DFT results

PET-OMAD-S (machine-learned potential) gives Mg3ZnPb2S4Se2 (P1) an arithmetic mean of the Voigt and Reuss shear moduli of 10.14 GPa, a polycrystalline Young's modulus (Hill) of 28.39 GPa, an isotropic Poisson ratio (VRH) of 0.400, an isotropic aggregate V_P of 3.688 km/s, a shear sound speed (polycrystalline) of 1.506 km/s and a Debye temperature from elastic constants of 171.4 K.